Computed values

| Crystal | Space group | Case | Functional | Remark | Result |
|---|---|---|---|---|---|
| polar orthorhombic hafnium dioxide | Pca2_1, no. 29 | Se replacing O, site 4a at 0.13 0.43 0.36 | r²SCAN with HSE06 band edges | further charges may be stable | emission width at 300 K (electron capture at charge +2) 0.96 eV |
| Lu2Ti4O11 | C2/c | interstitial H | r²SCAN with HSE06 band edges | further charges may be stable | emission width at 300 K (hole capture at charge 0) 0.64 eV |
| titanite-type CaAlSiO4F | - | Ca vacancy defect | r²SCAN with HSE06 band edges | - | emission width at 300 K (electron capture at charge -1) 0.83 eV |
| Ag2BeSiSe4 | I-4 | Se vacancy | r²SCAN with HSE06 band edges | - | emission width at 300 K (electron capture at charge +2) 0.39 eV |
| SrGaTaO5 | C2/c, no. 15 | F replacing O, site 4e at 0 0.06 0.25 | r²SCAN with HSE06 band edges | further charges may be stable | emission width at 300 K (hole capture at charge 0) 0.71 eV |
| RbTi2Br9 | P2/c, no. 13 | Ta replacing Ti | r²SCAN+rVV10 with HSE06 band edges | - | emission width at 300 K (hole capture at charge 0) 0.38 eV |
| ordered Hf0.5Zr0.5O2 | Cmmm, no. 65 | Ge replacing Zr | r²SCAN with HSE06 band edges | - | emission width at 300 K (hole capture at charge -2) 0.70 eV |
| Ga4SnO7 | Pmn2_1, no. 31 | In replacing Sn | r²SCAN with HSE06 band edges | - | emission width at 300 K (hole capture at charge -1) 0.59 eV |
| Mg2NF | I4_1/amd, no. 141 | O replacing F | r²SCAN with HSE06 band edges | further charges may be stable | emission width at 300 K (electron capture at charge 0) 0.63 eV |
| Ca3Al3NbSi2O14 | P321 | Pr on Ca's site | r²SCAN with HSE06 band edges | further charges may be stable | emission width at 300 K (hole capture at charge 0) 0.73 eV |